We ran DFT-PBEsol on LaGa in Cmcm and found that its volume of the conventional unit cell (Z = 8) is 388.3 Å³.
We ran HSE06+D3 on ZrS2I2 in P-1 and found that its volume of the conventional unit cell (Z = 2) is 317.5 Å³ and its volume per atom is 31.75 Å³.
We ran DFT-r2SCAN on C36 HfZn₂ and found that its volume of the conventional unit cell (Z = 8) is 386.9 Å³.
We ran rev-vdW-DF2 on AgLaNCl in R3m and found that its volume of the conventional unit cell (hexagonal axes) is 243.6 Å³ and its number of atoms in the cell is 12.
We ran DFT-HSE06 on rhombohedral Bi in R-3m and found that its volume of the conventional unit cell (hexagonal axes) is 216.0 Å³ and its number of atoms in the cell is 6.
We ran DFT-PBE on Mo2Al3 in I4/mmm and found that its volume of the conventional unit cell (Z = 2) is 156.3 Å³.
When Li₂Ga₂S₃Se in R3m is calculated with BEEF-vdW, the volume of the conventional unit cell (hexagonal axes) is 514.6 Å³, the number of atoms in the cell is 24 and the volume per atom is 21.44 Å³.
When Sr4Ca2Bi5 in Ibam is calculated with r²SCAN+rVV10, the volume of the conventional unit cell is 1524 Å³, the number of atoms in the cell is 44 and the volume per atom is 34.63 Å³.
We ran PET-MAD-S 1.6 (machine-learned potential) on Rb₂SeCl₄Br₂ in I4/mmm and found that its volume of the conventional unit cell is 544.6 Å³ and its number of atoms in the cell is 18.
We ran PET-OMat-S (machine-learned potential) on the Ni-Ti compound NiTi in P2₁/m and found that its volume of the conventional unit cell (4 atoms) is 54.92 Å³ and its volume per atom is 13.73 Å³.
When In2Ga2AlP5 in F222 is calculated with DFT-r2SCAN, the volume of the conventional unit cell is 893.9 Å³, the number of formula units Z is 4 and the volume per atom is 22.35 Å³.
We ran DFT (LDA) on the Fe-Co-Pd-Ni compound Fe₃CoPdNi in P3m1 and found that its volume of the conventional unit cell (Z = 1) is 67.51 Å³.